DFT results

When Cu3Au8Al2 (Cmmm) is calculated with r2SCAN, the energy above hull is 60 meV/atom, the cohesive energy is 3.68 eV/atom, the states at Fermi level is 0.32 per eV per atom, the unenhanced Sommerfeld coefficient is 9.8 mJ/(mol K²), the density is 13.65 g/cm³ and the formation energy with spin-orbit coupling is -0.135 eV/atom.
When ErTiGe (P4/nmm) is calculated with r2SCAN, the energy above hull is 0.0 meV/atom, the states at Fermi level is 0.39 per eV per atom, the unenhanced Sommerfeld coefficient is 2.73 mJ/(mol K²), the density is 7.77 g/cm³ and the net moment without 4f moments is 0.50 μB per formula unit.
When CaMg2Pd2 (I4/mmm) is calculated with r2SCAN, the energy above hull is 74 meV/atom, the cohesive energy is 3.31 eV/atom, the states at Fermi level is 0.34 per eV per atom, the unenhanced Sommerfeld coefficient is 4.00 mJ/(mol K²) and the density is 4.81 g/cm³.
When ZrNbMn2 (P4/mmm) is calculated with r2SCAN, the energy above hull is 157 meV/atom, the cohesive energy is 4.62 eV/atom, the states at Fermi level is 0.91 per eV per atom, the unenhanced Sommerfeld coefficient is 8.60 mJ/(mol K²) and the density is 7.01 g/cm³.
When Ti2Ta3Ge3 (P6_3/mcm) is calculated with r2SCAN, the energy above hull is 30 meV/atom, the cohesive energy is 6.13 eV/atom, the states at Fermi level is 0.87 per eV per atom, the unenhanced Sommerfeld coefficient is 16.48 mJ/(mol K²), the density is 11.06 g/cm³ and the formation energy with spin-orbit coupling is -0.531 eV/atom.
We ran r²SCAN+rVV10 on Sr2CaIn2Sb4 (C2/m) and found that its energy above hull is 54 meV/atom, its cohesive energy is 3.33 eV/atom, its states at Fermi level is 0.09 per eV per atom, its unenhanced Sommerfeld coefficient is 1.89 mJ/(mol K²), its density is 5.37 g/cm³ and its formation energy with spin-orbit coupling is -0.825 eV/atom.
We ran r2SCAN on Ba2Al2Ge3 (C2/m) and found that its energy above hull is 43 meV/atom, its cohesive energy is 3.80 eV/atom, its states at Fermi level is 0.39 per eV per atom, its unenhanced Sommerfeld coefficient is 6.37 mJ/(mol K²) and its density is 4.69 g/cm³.
We ran r2SCAN on Ta4W3Mo4 (C2/m) and found that its energy above hull is 76 meV/atom, its cohesive energy is 7.21 eV/atom, its states at Fermi level is 0.44 per eV per atom, its unenhanced Sommerfeld coefficient is 11.3 mJ/(mol K²), its density is 15.23 g/cm³ and its formation energy with spin-orbit coupling is -0.100 eV/atom.
We ran r²SCAN+rVV10 on Y4RuSe2 (Cmcm) and found that its energy above hull is 75 meV/atom, its cohesive energy is 5.45 eV/atom, its states at Fermi level is 0.61 per eV per atom, its unenhanced Sommerfeld coefficient is 10.01 mJ/(mol K²) and its density is 5.78 g/cm³.
We ran r²SCAN+rVV10 on Y4PTe3 (I4/mmm) and found that its energy above hull is 79 meV/atom, its cohesive energy is 5.18 eV/atom, its states at Fermi level is 0.39 per eV per atom, its unenhanced Sommerfeld coefficient is 7.28 mJ/(mol K²), its density is 5.80 g/cm³ and its formation energy with spin-orbit coupling is -1.624 eV/atom.
We ran r2SCAN on Ti6TaIn (R-3m) and found that its energy above hull is 39 meV/atom, its cohesive energy is 4.87 eV/atom, its states at Fermi level is 1.00 per eV per atom, its unenhanced Sommerfeld coefficient is 18.80 mJ/(mol K²), its density is 6.66 g/cm³ and its formation energy with spin-orbit coupling is -0.063 eV/atom.
When Ac2Fe3CoSi4 (P-4m2) is calculated with r2SCAN, the energy above hull is 42 meV/atom, the cohesive energy is 4.87 eV/atom, the states at Fermi level is 0.52 per eV per atom, the unenhanced Sommerfeld coefficient is 12.2 mJ/(mol K²), the density is 7.26 g/cm³ and the formation energy with spin-orbit coupling is -0.428 eV/atom.
When Zr2V3Rh (R-3m) is calculated with r2SCAN, the energy above hull is 0.0 meV/atom, the cohesive energy is 5.47 eV/atom, the states at Fermi level is 0.48 per eV per atom, the unenhanced Sommerfeld coefficient is 6.84 mJ/(mol K²) and the density is 7.36 g/cm³.
We ran r2SCAN on Y2RuZn3 (R-3m) and found that its energy above hull is 9 meV/atom, its cohesive energy is 3.57 eV/atom, its states at Fermi level is 0.53 per eV per atom, its unenhanced Sommerfeld coefficient is 7.44 mJ/(mol K²) and its density is 7.25 g/cm³.
When CaZn3Si2 (C2/m) is calculated with r2SCAN, the energy above hull is 99 meV/atom, the cohesive energy is 2.85 eV/atom, the states at Fermi level is 0.19 per eV per atom, the unenhanced Sommerfeld coefficient is 2.70 mJ/(mol K²) and the density is 4.55 g/cm³.
When Ti4W2In3C3 (C2/c) is calculated with r2SCAN, the energy above hull is 60 meV/atom, the cohesive energy is 5.94 eV/atom, the states at Fermi level is 0.37 per eV per atom, the unenhanced Sommerfeld coefficient is 10.6 mJ/(mol K²), the density is 8.88 g/cm³ and the formation energy with spin-orbit coupling is -0.544 eV/atom.
When Co3Rh2 (Immm) is calculated with r2SCAN, the energy above hull is 44 meV/atom, the cohesive energy is 4.99 eV/atom, the states at Fermi level is 0.72 per eV per atom, the unenhanced Sommerfeld coefficient is 8.45 mJ/(mol K²) and the density is 10.26 g/cm³.
We ran r2SCAN on Ca2Ge3 (Cmcm) and found that its energy above hull is 89 meV/atom, its cohesive energy is 3.71 eV/atom, its states at Fermi level is 0.34 per eV per atom, its unenhanced Sommerfeld coefficient is 4.00 mJ/(mol K²) and its density is 4.11 g/cm³.
We ran r2SCAN on Y6PtCu5 (Cmmm) and found that its energy above hull is 30 meV/atom, its cohesive energy is 4.57 eV/atom, its states at Fermi level is 0.56 per eV per atom, its unenhanced Sommerfeld coefficient is 16.0 mJ/(mol K²), its density is 6.95 g/cm³ and its formation energy with spin-orbit coupling is -0.408 eV/atom.
When Ca2Rh3PtAs4 (P-4m2) is calculated with r2SCAN, the energy above hull is 98 meV/atom, the cohesive energy is 4.57 eV/atom, the states at Fermi level is 0.56 per eV per atom, the unenhanced Sommerfeld coefficient is 13.1 mJ/(mol K²), the density is 8.06 g/cm³ and the formation energy with spin-orbit coupling is -0.800 eV/atom.
When PtAuZn (Amm2) is calculated with r2SCAN, the energy above hull is 83 meV/atom, the cohesive energy is 3.86 eV/atom, the states at Fermi level is 0.18 per eV per atom, the unenhanced Sommerfeld coefficient is 1.26 mJ/(mol K²), the density is 16.45 g/cm³ and the formation energy with spin-orbit coupling is -0.329 eV/atom.
We ran r2SCAN on CaPd2Si (Pnma) and found that its energy above hull is 0.0 meV/atom, its cohesive energy is 4.58 eV/atom, its states at Fermi level is 0.36 per eV per atom, its unenhanced Sommerfeld coefficient is 3.40 mJ/(mol K²) and its density is 6.61 g/cm³.
When Sc2NiIn2Sn4 (Cmmm) is calculated with r2SCAN, the energy above hull is 12 meV/atom, the cohesive energy is 3.77 eV/atom, the states at Fermi level is 0.44 per eV per atom, the unenhanced Sommerfeld coefficient is 9.27 mJ/(mol K²), the density is 7.10 g/cm³ and the formation energy with spin-orbit coupling is -0.378 eV/atom.
We ran r²SCAN+rVV10 on BaAu2VSe4 (I222) and found that its energy above hull is 84 meV/atom, its cohesive energy is 4.07 eV/atom, its states at Fermi level is 0.09 per eV per atom, its unenhanced Sommerfeld coefficient is 1.76 mJ/(mol K²), its density is 6.93 g/cm³ and its formation energy with spin-orbit coupling is -0.857 eV/atom.
We ran r2SCAN on Y4Ni4In (C2/m) and found that its energy above hull is 50 meV/atom, its cohesive energy is 4.58 eV/atom, its states at Fermi level is 0.74 per eV per atom, its unenhanced Sommerfeld coefficient is 15.75 mJ/(mol K²) and its density is 6.47 g/cm³.
We ran r²SCAN+rVV10 on TiW2Se2S4 (P3m1) and found that its energy above hull is 108 meV/atom, its cohesive energy is 5.32 eV/atom, its states at Fermi level is 0.07 per eV per atom, its unenhanced Sommerfeld coefficient is 1.44 mJ/(mol K²), its density is 6.53 g/cm³ and its formation energy with spin-orbit coupling is -0.921 eV/atom.
When Ti2Co4Ga3 (P-3m1) is calculated with r2SCAN, the energy above hull is 80 meV/atom, the cohesive energy is 4.48 eV/atom, the states at Fermi level is 0.35 per eV per atom, the unenhanced Sommerfeld coefficient is 7.38 mJ/(mol K²) and the density is 7.79 g/cm³.
When Sr2Pd3Sn (R-3m) is calculated with r2SCAN, the energy above hull is 16 meV/atom, the cohesive energy is 3.92 eV/atom, the states at Fermi level is 0.40 per eV per atom, the unenhanced Sommerfeld coefficient is 5.58 mJ/(mol K²), the density is 7.71 g/cm³ and the formation energy with spin-orbit coupling is -0.721 eV/atom.
We ran r²SCAN+U on Sr2La3CuFe4O15 (R-3m) and found that its energy above hull is 17 meV/atom, its states at Fermi level is 0.09 per eV per atom, its unenhanced Sommerfeld coefficient is 5.0 mJ/(mol K²) and its density is 6.38 g/cm³.
We ran r2SCAN on La3YCo (C2/m) and found that its energy above hull is 46 meV/atom, its cohesive energy is 4.13 eV/atom, its states at Fermi level is 1.01 per eV per atom, its unenhanced Sommerfeld coefficient is 11.85 mJ/(mol K²) and its density is 5.89 g/cm³.
We ran r2SCAN on Ti4RhPt3 (Pm) and found that its energy above hull is 9 meV/atom, its cohesive energy is 6.10 eV/atom, its states at Fermi level is 0.59 per eV per atom, its unenhanced Sommerfeld coefficient is 11.12 mJ/(mol K²), its density is 11.52 g/cm³ and its formation energy with spin-orbit coupling is -0.947 eV/atom.
When Y6CoIr (Pmc2_1) is calculated with r2SCAN, the energy above hull is 18 meV/atom, the cohesive energy is 4.88 eV/atom, the states at Fermi level is 0.96 per eV per atom, the unenhanced Sommerfeld coefficient is 18.16 mJ/(mol K²), the density is 6.07 g/cm³ and the formation energy with spin-orbit coupling is -0.308 eV/atom.